Calculations on Fe16Co32Si15 (Im-3m) with r2SCAN yield a cell volume (Z = 2) of 1390 Å³.
Calculations on Ti3Sb (No. 63) with WC yield a unit cell volume (Z = 4) of 274.4 Å³ and a volume per atom of 17.15 Å³.
With PBEsol, we obtain for Ca2OPo (No. 129) a conventional cell volume (8 atoms) of 185.6 Å³.
With HSE06, we obtain for Cs2AgSnBr5Cl (No. 107) a conventional cell volume of 687.8 Å³ and a number of atoms in the cell of 20.
Calculations on LaNaO2 (No. 166) with PET-OMAD-S (machine-learned potential) yield a volume of the conventional unit cell (hexagonal axes, Z = 3) of 237.7 Å³.
Calculations on Y2MgGa2 (No. 127) with PBEsol yield a cell volume V of 226.2 Å³, a number of atoms in the cell of 10 and a volume per atom of 22.62 Å³.
Calculations on Th(AsO4)Cl (No. 12) with r2SCAN yield a volume of the conventional unit cell (Z = 4) of 482.2 Å³ and a volume per atom of 17.22 Å³.
Calculations on Cu2SCl (No. 122) with r2SCAN yield a unit cell volume (16 atoms) of 297.8 Å³ and a volume per atom of 18.61 Å³.
With r2SCAN, we obtain for LaYAlGe (No. 38) a conventional cell volume of 208.2 Å³ and a number of atoms in the cell of 8.
With PBE, we obtain for NaCl-type SnAs a volume of the unit cell of 195.7 Å³, a number of atoms in the cell of 8 and a volume per atom of 24.46 Å³.
With optB88-vdW, we obtain for ICl (Cmcm) (remark: doubtful: it relaxed to a cell whose proportions differ from the given one's by over 8%) a unit cell volume (Z = 4) of 279.4 Å³ and a volume per atom of 34.93 Å³.
Calculations on Rb2ZnGeO4 (No. 36) with r2SCAN yield a unit-cell volume of 559.0 Å³ and a number of atoms in the cell of 32.
Calculations on TaRhAl2 (No. 123) with PBEsol yield a unit cell volume (Z = 1) of 59.89 Å³.
With PBE, we obtain for Fe4BiP (No. 99) a unit cell volume of 86.44 Å³, a number of atoms in the cell of 6 and a volume per atom of 14.41 Å³.
Calculations on FeCo2Se4 (C2/m) with PBE yield a unit cell volume of 232.9 Å³, a number of atoms in the cell of 14 and a volume per atom of 16.64 Å³.
Calculations on Pt4Cu3 (No. 139) with SevenNet-l3i5 (machine-learned potential) yield a unit-cell volume of 195.8 Å³ and a number of atoms in the cell of 14.
Calculations on Mn2VS4 (C2/m) with PET-OMat-S (machine-learned potential) yield a unit cell volume of 214.3 Å³ and a number of atoms in the cell of 14.
With BEEF-vdW, we obtain for Ta5Nb (No. 164) a cell volume V (Z = 1) of 110.0 Å³ and a volume per atom of 18.34 Å³.
With LDA, we obtain for WCo2Zn (P4/mmm) a conventional cell volume (Z = 1) of 46.98 Å³ and a volume per atom of 11.75 Å³.
With PET-OMAD-S+D3(BJ) (machine-learned potential), we obtain for Cd3Se2Te (No. 21) a cell volume V (24 atoms) of 697.4 Å³.
Calculations on K2WO2F4 (No. 12) with PBEsol yield a unit cell volume of 274.6 Å³ and a number of formula units Z of 2.
With r2SCAN, we obtain for Li3PtSi (No. 160) a cell volume (hexagonal axes) of 206.2 Å³, a number of atoms in the cell of 15 and a volume per atom of 13.75 Å³.
Calculations on LaCoGe (No. 129) with r2SCAN yield a cell volume V (Z = 2) of 126.8 Å³.
With r2SCAN+rVV10, we obtain for PbTi2SnO6 (No. 99) a volume of the unit cell (Z = 1) of 129.5 Å³.
With LDA, we obtain for Ti2IrSi2 (No. 127) a unit cell volume of 141.2 Å³ and a number of formula units Z of 2.
With LDA, we obtain for MgAg2PbS4 (P-42m) a volume of the conventional unit cell of 184.8 Å³, a number of formula units Z of 1 and a volume per atom of 23.10 Å³.
With r2SCAN, we obtain for Al3PSe3 (No. 7) a cell volume V of 331.5 Å³ and a number of atoms in the cell of 14.
With HSE06, we obtain for InGa2As2P (No. 8) a unit cell volume of 286.3 Å³, a number of atoms in the cell of 12 and a volume per atom of 23.86 Å³.
Calculations on Ba2SrNa (No. 65) with LDA yield a cell volume of 392.7 Å³ and a number of formula units Z of 2.
With LDA, we obtain for WOCl4 (No. 79) a unit-cell volume (Z = 2) of 252.6 Å³.
With r2SCAN, we obtain for KAg3Zn2 (No. 63) a unit-cell volume of 522.7 Å³ and a number of atoms in the cell of 24.
Calculations on Sr2YScAg2S2Se4 (No. 12) with PET-OMat-S (machine-learned potential) yield a unit cell volume of 578.0 Å³ and a number of atoms in the cell of 24.